DFT results

AuZnIn [F-43m] | HSE06 | cell volume V: 254.2 Å³ | number of formula units Z: 4
Ta2NbWSe6 [R3] | HSE06 | cell volume V (hexagonal axes): 598.3 Å³ | number of atoms in the cell: 30
Ga2 Rh3 Sc1 [P$\bar{3}$m1, trigonal] | r2SCAN | cell volume V (Z = 1): 86.16 Å³ | volume per atom: 14.36 Å³
Cu1 La2 O6 Pt1 [P2$_{1}$/c, monoclinic] | r2SCAN+U | cell volume V (Z = 2): 252.8 Å³
Pb2 S2 Sn1 Te1 [P$\bar{3}$m1, trigonal] | PET-MAD-S 1.6 (machine-learned potential) | cell volume V: 172.4 Å³ | number of atoms in the cell: 6
platinum disulfide (PtS$_{2}$) [P6$_{3}$mc, hexagonal] | LDA | cell volume V (6 atoms): 106.6 Å³
C1 K1 N1 S1 [Pbcm, orthorhombic] | PBEsol | cell volume V (16 atoms): 325.4 Å³
indium bismuthide (InBi) [P4/nmm, tetragonal] | PBEsol | cell volume V: 116.8 Å³ | number of atoms in the cell: 4
Au2 Ca1 Sr1 [Amm2, orthorhombic] | LDA | cell volume V: 204.4 Å³ | number of atoms in the cell: 8
In1 N8 Sc7 [Cmmm, orthorhombic] | r2SCAN | cell volume V: 372.0 Å³ | number of formula units Z: 2
Cd3 Pb1 Se2 Te2 [Pm, monoclinic] | SevenNet-l3i5 (machine-learned potential) | cell volume V (Z = 2): 570.2 Å³ | volume per atom: 35.64 Å³
Li2 P1 Pd1 [F$\bar{4}$3m, cubic] | r2SCAN | cell volume V: 201.1 Å³ | number of atoms in the cell: 16
In1 Na1 O4 Sn1 [P2$_{1}$/c, monoclinic] | HSE06 | cell volume V (Z = 8): 687.7 Å³
scheelite-type calcium molybdate [I4$_{1}$/a, tetragonal] | HSE06 | cell volume V: 314.7 Å³ | number of formula units Z: 4 | volume per atom: 13.11 Å³
NbSeBr [R3m] | r2SCAN+D4 | cell volume V (hexagonal axes, 36 atoms): 864.0 Å³
Cl5 K3 Mg1 [I4/mcm, tetragonal] | r2SCAN+rVV10 | cell volume V (Z = 4): 977.8 Å³ | volume per atom: 27.16 Å³
GaMo4S8 [F-43m] | AM05 | cell volume V (52 atoms): 905.3 Å³
Ge1 Si8 Sn3 [P1, triclinic] | PET-OMat-S (machine-learned potential) | cell volume V: 287.7 Å³ | number of atoms in the cell: 12
Mg2 N2 Sr1 [P$\bar{3}$m1, trigonal] | r2SCAN | cell volume V: 71.70 Å³ | number of atoms in the cell: 5 | volume per atom: 14.34 Å³
NaAc2OsSe6 [Fm-3m] | r2SCAN | cell volume V: 1022 Å³ | number of formula units Z: 4 | volume per atom: 25.55 Å³
Ca2 O6 Ti1 Zr1 [Fm$\bar{3}$m, cubic] | LAK | cell volume V: 515.1 Å³ | number of formula units Z: 4
O2 S1 Se1 Te2 [Pm, monoclinic] | r2SCAN+D3(BJ) | cell volume V: 118.5 Å³ | number of atoms in the cell: 6
Tb3Co2Ge3 [Cmcm] | r2SCAN | cell volume V: 613.8 Å³ | number of atoms in the cell: 32 | volume per atom: 19.18 Å³
Ag1 Au1 Cs10 O4 Te2 [I4/mmm, tetragonal] | SevenNet-l3i5+D3(BJ) (machine-learned potential) | cell volume V (Z = 2): 1399 Å³